PET-OMat-S (machine-learned potential) gives Al3Ga5N5As3 (space group No. 6) a cell volume of 252.6 Å³ and a number of formula units Z of 1.

r2SCAN meta-GGA gives PdMg5 (space group No. 189) a volume of the unit cell of 116.6 Å³ and a number of formula units Z of 1.

DFT-LDA predicts that BeMgSi2P4 (space group No. 82) has a unit cell volume (Z = 2) of 292.5 Å³.

SevenNet-l3i5 (machine-learned potential) gives SbAs (space group No. 160) a cell volume (hexagonal axes, 6 atoms) of 161.8 Å³ and a volume per atom of 26.96 Å³.

MACE-MPA-0 (machine-learned potential) predicts that Au2CaGe2 (space group No. 139) has a volume of the unit cell of 213.3 Å³ and a number of formula units Z of 2.

GGA-PBE predicts that PbCsCl3 (space group No. 160) has a cell volume (hexagonal axes) of 562.2 Å³ and a number of formula units Z of 3.

r2SCAN meta-GGA gives B4 ZnO a unit cell volume of 47.46 Å³ and a number of atoms in the cell of 4.

PET-OMat-S (machine-learned potential) gives KRbH4N2 (space group No. 6) a cell volume of 119.9 Å³ and a number of formula units Z of 1.

r2SCAN+rVV10 predicts that ZnMg2N2 (space group No. 12) has a cell volume V of 263.0 Å³ and a number of atoms in the cell of 20.

r2SCAN meta-GGA predicts that RhNiY6 (space group No. 26) has a conventional cell volume (Z = 2) of 432.2 Å³.

DFT-LDA predicts that SiCO4 (space group P21) has a cell volume of 119.2 Å³, a number of atoms in the cell of 12 and a volume per atom of 9.936 Å³.

r2SCAN+rVV10 predicts that LuMgCuAs2 (space group P3m1) has a unit-cell volume (5 atoms) of 98.25 Å³.

PET-OMAD-S (machine-learned potential) predicts that Ti3Nb (space group Cmcm) has a unit-cell volume (16 atoms) of 269.2 Å³.

GGA-PBE gives zinc-blende ZnS a unit cell volume (Z = 4) of 164.4 Å³ and a volume per atom of 20.55 Å³.

r2SCAN meta-GGA gives Sc2SbS (space group No. 166) a volume of the conventional unit cell (hexagonal axes, 12 atoms) of 255.5 Å³.

r2SCAN meta-GGA predicts that Mg2Pb5S5Se2 (space group No. 160) has a unit-cell volume (hexagonal axes, 42 atoms) of 1045 Å³ and a volume per atom of 24.88 Å³.

r2SCAN+U predicts that FeSrO3 (space group No. 12) has a conventional cell volume of 288.0 Å³ and a number of atoms in the cell of 20.

r2SCAN meta-GGA predicts that wurtsalt ZrZnN2 (space group No. 156) has a unit-cell volume (4 atoms) of 49.12 Å³ and a volume per atom of 12.28 Å³.

r2SCAN meta-GGA predicts that SnGeO4 (space group No. 18) has a unit-cell volume of 125.6 Å³ and a number of atoms in the cell of 12.

PET-OMat-S (machine-learned potential) gives Zn2Y (space group Fd-3m) a cell volume V (Z = 8) of 463.5 Å³.

HSE06 hybrid DFT gives Ga2HgZnBa (space group No. 44) a cell volume V of 240.5 Å³ and a number of formula units Z of 2.

r2SCAN meta-GGA gives AlScN2 (space group No. 141) a conventional cell volume of 160.0 Å³ and a number of formula units Z of 4.

r2SCAN meta-GGA predicts that AlW2MoN4 (space group No. 156) has a conventional cell volume (8 atoms) of 91.24 Å³ and a volume per atom of 11.40 Å³.

GGA-PBE predicts that Al3SrBa2Ge3H3 (space group No. 146) has a volume of the conventional unit cell (hexagonal axes, Z = 3) of 761.1 Å³ and a volume per atom of 21.14 Å³.